Simulation summary

FeCuK2Cl6 in P21
functional: r²SCAN+rVV10
remark: the magnetic order is undecided
net magnetization: 0.50 μB/atom

PdBaS2 in Cmcm
functional: rev-vdW-DF2
density: 5.06 g/cc
decomposition energy (negative if stable): 10 meV atom⁻¹